Within DFT (PBEsol), Ni2Cu7Be8Pb (P4/nmm) is found to have a volume of the unit cell of 383.8 Å³ and a number of atoms in the cell of 36.

Within DFT (PBEsol), In5As2Sb3 (R-3m) is found to have a conventional cell volume (hexagonal axes) of 765.5 Å³ and a number of atoms in the cell of 30.

scandium sesquiselenide (Immm) was studied in HSE06 hybrid DFT, where its unit cell volume equals 339.9 Å³ and its number of formula units Z equals 2.

Within PET-OMat-S (machine-learned potential), Ba2Pt2Al (R-3m) is found to have a conventional cell volume (hexagonal axes, 15 atoms) of 503.2 Å³.

CaInSb (P4/nmm) was studied in vdW-DF-cx, where its unit-cell volume equals 180.7 Å³ and its number of atoms in the cell equals 6.

Within DFT (PBEsol), HfTi2Mo (F-43m) is found to have a volume of the conventional unit cell of 273.6 Å³ and a number of formula units Z of 4.

tripotassium arsenide (P63/mmc) was studied in DFT-LDA, where its unit cell volume (Z = 2) equals 271.6 Å³ and its volume per atom equals 33.95 Å³.

ScZrCuZn (P4mm) was studied in MACE-MPA-0 (machine-learned potential), where its volume of the conventional unit cell (4 atoms) equals 71.60 Å³.